With r2SCAN, we obtain for trigonal HfTa₃V₈ [P3m1, no. 156] a Hf 5d electron count per atom (filled states) of 3.2, an occupied Hf 5d band centre relative to EF of -1.31 eV, a Ta 5d electron count per atom (filled states) of 4.0, an occupied Ta 5d band centre relative to EF of -1.45 eV, a V 3d electron count per atom (filled states) of 4.0 and an occupied V 3d band centre relative to EF of -1.19 eV.